Simulation summary

monoclinic WReSn₂S₆Se₂ [Cm, monoclinic] by BEEF-vdW => cell volume (24 atoms) 567.6 Å³
tetragonal InAlZnSe₄ [I-4, tetragonal] by PET-OMat-S+D3(BJ) (machine-learned potential) => volume of the unit cell 349.4 Å³, number of formula units Z 2, volume per atom 24.96 Å³
Ti4MoAl3 [P4/mmm] by r²SCAN-L => volume of the conventional unit cell (8 atoms) 127.6 Å³
BaPdS [Cmcm] by DFT (r2SCAN) => unit cell volume 306.7 Å³, number of atoms in the cell 12
trigonal Co₂HfP₂ [P-3m1, trigonal] by PET-OMat-S (machine-learned potential) => cell volume 69.48 Å³, number of atoms in the cell 5
beta-krypton difluoride [P4₂/mnm, tetragonal] by rVV10 => unit cell volume 118.5 Å³, number of atoms in the cell 6
InGaAlSb3 [Cc] by hybrid DFT (HSE06) => unit cell volume 743.2 Å³, number of formula units Z 4
cubic Sc₄S₃ [I-43d, cubic] by DFT (r2SCAN) => unit cell volume (Z = 4) 470.1 Å³
tetragonal IrRu [P4/mmm, tetragonal] by DFT (PBEsol) => unit cell volume (Z = 1) 27.38 Å³
trigonal TaSiC₂ [P3m1, trigonal] by PET-OMAD-S (machine-learned potential) => unit cell volume (Z = 3) 146.4 Å³, volume per atom 12.20 Å³
rhombohedral Al₇In₆ [R-3m, rhombohedral] by DFT (r2SCAN) => volume of the unit cell (hexagonal axes) 814.3 Å³, number of formula units Z 3, volume per atom 20.88 Å³
fluorite-type PtSn2 [Fm-3m] by DFT (PBE) => unit cell volume 281.2 Å³, number of atoms in the cell 12
BaPbH6 [R-3m] by DFT (PBEsol) => cell volume V (hexagonal axes, Z = 3) 313.3 Å³
rhombohedral LaK₂RbBr₆ [R3, rhombohedral] by DFT (r2SCAN) => conventional cell volume (hexagonal axes) 1253 Å³, number of formula units Z 3
tetragonal Ni₃La₂P₄ [P-4m2, tetragonal] by PET-OMat-S (machine-learned potential) => unit cell volume 150.3 Å³, number of formula units Z 1, volume per atom 16.70 Å³
tetragonal Ga₂Ni₂Sr [I4/mmm, tetragonal] by DFT (r2SCAN) => volume of the conventional unit cell (10 atoms) 181.6 Å³